Simulation summary

DFT (PBEsol) run on ordered Si0.5Ge0.5 [Pnnm, no. 58] finished: conventional cell volume = 171.6 Å³, number of atoms in the cell = 8
r2SCAN meta-GGA run on Y5HfP6 [C2/m] finished: unit cell volume (Z = 2) = 524.7 Å³
r2SCAN meta-GGA run on HgGaO2 [P-1, no. 2] finished: volume of the unit cell (Z = 2) = 106.7 Å³, volume per atom = 13.34 Å³
r2SCAN meta-GGA run on Ti8AuSn2 [C2/m, no. 12] finished: unit cell volume = 394.5 Å³, number of atoms in the cell = 22, volume per atom = 17.93 Å³
r2SCAN meta-GGA run on LiCuIn4P2S4 [Pmn21] finished: cell volume = 555.4 Å³, number of formula units Z = 2
PET-OMat-S (machine-learned potential) run on Co4HfTiSi4 [Cmmm] finished: cell volume = 262.5 Å³, number of formula units Z = 2
r2SCAN+rVV10 run on CdCl6 [P-1, no. 2] finished: volume of the conventional unit cell (Z = 1) = 181.0 Å³, volume per atom = 25.85 Å³
DFT (PBEsol) run on Cs2SnCdCl6 [P4/mmm, no. 123] finished: unit cell volume = 309.5 Å³, number of atoms in the cell = 10